With r2SCAN+U, we obtain for double perovskite WNiHoNaO<sub>6</sub> (for T = 300 K) a frequency below which phonons contribute 50% of κ<sub>L</sub> in 100 nm grains of 60 cm-1 and a frequency below which phonons contribute 90% of κ<sub>L</sub> in 100 nm grains of 187 cm-1.
With DFT (r2SCAN), we obtain for BaGd2O4 (space group Fd-3m) (at 600 K) a frequency below which phonons contribute 50% of κ<sub>L</sub> in 100 nm grains of 51 cm-1 and a frequency below which phonons contribute 90% of κ<sub>L</sub> in 100 nm grains of 134 cm-1.
With DFT (r2SCAN), we obtain for ScOF (space group P21/c) (at 300 K) a frequency below which phonons contribute 50% of κ<sub>L</sub> in 100 nm grains of 122 cm-1 and a frequency below which phonons contribute 90% of κ<sub>L</sub> in 100 nm grains of 344 cm-1.
With DFT (r2SCAN), we obtain for GaFeNd<sub>3</sub>S<sub>7</sub> (space group P6<sub>3</sub>, #173) (for T = 300 K) a frequency below which phonons contribute 50% of κ<sub>L</sub> in 100 nm grains of 40 cm-1 and a frequency below which phonons contribute 90% of κ<sub>L</sub> in 100 nm grains of 138 cm-1.
Calculations on NiSbAsO<sub>6</sub> (space group P-31c, #163) (for T = 600 K) with r2SCAN+U yield a frequency below which phonons contribute 50% of κ<sub>L</sub> in 100 nm grains of 101 cm-1 and a frequency below which phonons contribute 90% of κ<sub>L</sub> in 100 nm grains of 306 cm-1.
With DFT (r2SCAN), we obtain for SrMg2CrN4 (space group Pmn21) (at 600 K) a frequency below which phonons contribute 50% of κ<sub>L</sub> in 100 nm grains of 71 cm-1 and a frequency below which phonons contribute 90% of κ<sub>L</sub> in 100 nm grains of 273 cm-1.
Calculations on Ba2GaSbS5 (space group Pnma) (at 300 K) with r2SCAN+rVV10 yield a frequency below which phonons contribute 50% of κ<sub>L</sub> in 100 nm grains of 36 cm-1 and a frequency below which phonons contribute 90% of κ<sub>L</sub> in 100 nm grains of 80 cm-1.
With DFT (r2SCAN), we obtain for CuBSe<sub>2</sub> (space group C2/m, #12) (for T = 300 K) a frequency below which phonons contribute 50% of κ<sub>L</sub> in 100 nm grains of 69 cm-1 and a frequency below which phonons contribute 90% of κ<sub>L</sub> in 100 nm grains of 166 cm-1.
Calculations on Ga<sub>2</sub>BaTe<sub>4</sub> (space group P4/nbm, #125) (for T = 300 K) with r2SCAN+rVV10 yield a frequency below which phonons contribute 50% of κ<sub>L</sub> in 100 nm grains of 37 cm-1 and a frequency below which phonons contribute 90% of κ<sub>L</sub> in 100 nm grains of 109 cm-1.
Calculations on Ca<sub>3</sub>SrSe<sub>4</sub> (space group P4/mmm, #123) (for T = 300 K) with r2SCAN+rVV10 yield a frequency below which phonons contribute 50% of κ<sub>L</sub> in 100 nm grains of 90 cm-1 and a frequency below which phonons contribute 90% of κ<sub>L</sub> in 100 nm grains of 136 cm-1.
Calculations on tetragonal CeMg2H7 (space group P41212) (at 300 K) with DFT (r2SCAN) yield a frequency below which phonons contribute 50% of κ<sub>L</sub> in 100 nm grains of 73 cm-1 and a frequency below which phonons contribute 90% of κ<sub>L</sub> in 100 nm grains of 204 cm-1.
Calculations on Li2Co(SO4)2 (space group P21/c) (at 300 K) with r2SCAN+U yield a frequency below which phonons contribute 50% of κ<sub>L</sub> in 100 nm grains of 73 cm-1 and a frequency below which phonons contribute 90% of κ<sub>L</sub> in 100 nm grains of 176 cm-1.